DFT results

V12Si5O24 in No. 5 by r²SCAN+U → largest altermagnetic splitting between spin-up and spin-down bands 0.15 eV, average altermagnetic (AM) splitting of opposite-spin bands 0.027 eV, E(lowest non-altermagnetic order) − E(lowest altermagnetic order) 4.6 meV per magnetic atom
fluornatrocoulsellite (Na3CaMg3AlF14), p-type carriers by HSE06+SOC (remark: The holes are so heavy that they may hop rather than move in bands, which the calculation assumes) → peak relaxation-time-normalized power factor at 300 K 3.8 ×10¹⁰ W/(m K² s), peak relaxation-time-normalized power factor at 600 K 4.2 ×10¹⁰ W/(m K² s), peak relaxation-time-normalized power factor at 900 K 4.6 ×10¹⁰ W/(m K² s)
KSr2Cd2Sb3 in No. 62 by r²SCAN+rVV10 → incompressibility 35 GPa
V4O5(AsO4)2 in P1 by r2SCAN → B/G 1.60, longitudinal sound velocity v_L 6.72 km s⁻¹, v_t 3.92 km s⁻¹, mean sound speed 4.35 km s⁻¹, Debye temperature (Θ_D) 582 K, lower limit of lattice thermal conductivity 1.6 W m-1 K-1
CoNiRu4 in No. 123 by LDA → density of electronic states g(E) within roughly 0.2 eV on either side of the Fermi level 1.190 states/eV per atom
Sc3Zr6Al2Ge6Te in No. 59 by r²SCAN+rVV10 → net magnetic moment μ 0.00 μB per atom
MoCr2Ir5 in Fmm2 by r2SCAN → shear modulus 165 GPa, Young modulus 417 GPa, ν 0.26, theoretical density 17.2 g/cc, bulk modulus of elasticity 294 GPa, A_U 0.24
SrPd2Sn in No. 62 by r2SCAN → lightness in the CIE L*a*b* color space 77, CIELAB a* (+ red, − green) -2, CIELAB b* 2, chroma (C*_ab) 3